{"compound": "TiCdKCl6", "space_group": "No. 15", "method": "r²SCAN+U+rVV10 shifted to the HSE06 gap", "refractive index at 589 nm (at 19° from c)": 1.76, "refractive index at 589 nm (at 33° from a)": 1.79, "refractive index at 589 nm (at 27° from b)": 1.80}
{"compound": "Ni7Pt", "space_group": "Fm-3m", "method": "DFT-r2SCAN", "sizes of spin moments (with spin-orbit coupling, Ni) [μB]": 0.84, "sizes of spin moments (with spin-orbit coupling, Pt) [μB]": 0.32, "net spin moment (with spin-orbit coupling) [μB per formula unit]": 5.72}
{"compound": "Ga2FeSe4", "space_group": "No. 111", "method": "DFT-r2SCAN", "field gradient Vzz (Fe) [×10²¹ V/m²]": 13.7, "field gradient's asymmetry (Fe)": 0.04, "field gradient Vzz (Ga) [×10²¹ V/m²]": 0.143, "field gradient's asymmetry (Ga)": 0.77, "quadrupole coupling size (Ga) [MHz]": 0.591, "highest NQR line (Ga) [MHz]": 0.324}
{"compound": "tetragonal AgCsCl2", "system": "neutral copper interstitial (Cu_i), 32-atom cell", "method": "WC", "remark": "doubtful", "net spin moment of the cell [μB]": 0.002, "largest spin moment on one atom [μB]": 0.000}
{"compound": "V2HgTe4", "space_group": "No. 12", "method": "r²SCAN+rVV10", "electrons per atom (filled shells, Te 5p)": 4.5, "band centre from the Fermi level (filled shells, Te 5p) [eV]": -2.72}
{"compound": "AlCuSrSe3", "space_group": "No. 11", "method": "DFT-r2SCAN", "elastic constant (C11) [GPa]": 69.8, "elastic constant (C12) [GPa]": 28.4, "elastic constant (C13) [GPa]": 43.9, "elastic constant (C22) [GPa]": 114, "elastic constant (C23) [GPa]": 36.2, "elastic constant (C33) [GPa]": 110}
{"compound": "In2Au8Cu", "space_group": "No. 12", "method": "DFT-r2SCAN", "interband ε2 (3 eV)": 8.0, "interband ε2 (5 eV)": 4.6}
{"compound": "ordered Mg0.75Zn0.25O", "space_group": "No. 8", "method": "DFT-r2SCAN", "remark": "without LO-TO splitting", "top optical phonon [cm-1]": 555}
{"compound": "AlNb3P6O24", "space_group": "No. 146", "method": "DFT-r2SCAN", "nearest neighbours (P–O) [Å]": 1.48, "nearest neighbours (Al–O) [Å]": 1.87, "nearest neighbours (Nb–O) [Å]": 1.94}
{"compound": "BiFeBa2O6", "space_group": "No. 225", "system": "(1 1 0) surface plane, 11.7 Å film", "method": "DFT-PBEsol", "remark": "not the ground state", "net moment [μB/atom]": 0.30}
{"compound": "ordered Mg0.6Zn0.2Cd0.2", "space_group": "No. 44", "system": "at 1.5 GPa", "method": "DFT-r2SCAN", "remark": "without LO-TO splitting", "top optical phonon [cm-1]": 292}
{"compound": "double perovskite MnNiTb2O6", "system": "at 600 K", "method": "r²SCAN+U", "frequency below which heat is carried in 100 nm grains (50%) [cm-1]": 72, "frequency below which heat is carried in 100 nm grains (90%) [cm-1]": 260}